First-principles data

r2SCAN with HSE06 band edges run on cadmium zinc sulfide (CdZnS2) (P-4m2), Zn on the Cd site, defect formation energy minimized over growth conditions finished: defect formation energy of the +2 charge state for E_F at the valence band edge = 0.74 eV, defect formation energy of the 0 charge state for E_F at the valence band edge = 0.00 eV
r2SCAN with HSE06 band edges run on magnesium titanium oxide (Mg6TiO8) (Fm-3m), Mg on the Ti site, defect formation energy minimized over growth conditions (remark: further charges may be stable) finished: defect formation energy of the -1 charge state for E_F at the valence band edge = 4.55 eV, defect formation energy of the -2 charge state for E_F at the valence band edge = 6.90 eV
r2SCAN with HSE06 band edges run on calcium magnesium nitride (P-3m1), H at an interstitial site, defect formation energy minimized over growth conditions (remark: further charges may be stable) finished: defect formation energy of the +1 charge state for E_F at the valence band edge = -0.71 eV, defect formation energy of the -1 charge state for E_F at the valence band edge = 4.05 eV
r2SCAN with HSE06 band edges run on In2GeS4 (Pnma), S vacancy, Wyckoff 4c, x = 0.38, y = 0.25, z = 0.47, in the chemical potential limit that most favors the defect (remark: further charges may be stable) finished: defect formation energy of the +2 charge state for E_F at the valence band edge = 0.14 eV, defect formation energy of the 0 charge state for E_F at the valence band edge = 1.81 eV
r2SCAN+rVV10 with HSE06 band edges run on gray selenium, substitutional Sb, defect formation energy minimized over growth conditions (remark: further charges may be stable) finished: defect formation energy of the -1 charge state for E_F at the valence band edge = 1.64 eV
r2SCAN with HSE06 band edges run on cesium hexafluorobismuthate (R-3), interstitial F, defect formation energy minimized over growth conditions finished: defect formation energy of the +1 charge state for E_F at the valence band edge = 0.40 eV, defect formation energy of the 0 charge state for E_F at the valence band edge = 1.86 eV, defect formation energy of the -1 charge state for E_F at the valence band edge = 5.09 eV
r2SCAN+rVV10 with HSE06 band edges run on CdI2-type hafnium diselenide, Br incorporated on the Se sublattice, defect formation energy minimized over growth conditions (remark: further charges may be stable) finished: defect formation energy of the +1 charge state for E_F at the valence band edge = -0.94 eV, defect formation energy of the 0 charge state for E_F at the valence band edge = 0.20 eV
r2SCAN+rVV10 with HSE06 band edges run on Mg2CdSe3 (Cc), Tm on Cd's site, in the growth that favours it most finished: defect formation energy of the +1 charge state for E_F at the valence band edge = -0.79 eV, defect formation energy of the 0 charge state for E_F at the valence band edge = 2.05 eV, defect formation energy of the -1 charge state for E_F at the valence band edge = 5.27 eV